{"compound": "SrMnTeO6", "space_group": "P312", "method": "DFT-r2SCAN", "volume of the conventional unit cell [Å³]": 121.1, "number of formula units Z": 1}
{"compound": "A15 Cr₃Ge", "method": "SG4", "volume of the conventional unit cell (Z = 2) [Å³]": 93.10}
{"compound": "CrMnCo₄Al₂", "space_group": "P4/mmm, #123", "method": "DFT-HSE06", "remark": "doubtful: the cell isn't fully relaxed", "volume of the conventional unit cell [Å³]": 96.35, "number of formula units Z": 1}
{"compound": "BaCu₂S₄", "space_group": "I4₁/a, #88", "method": "DFT-r2SCAN", "volume of the conventional unit cell [Å³]": 639.9, "number of atoms in the cell": 28, "volume per atom [Å³]": 22.85}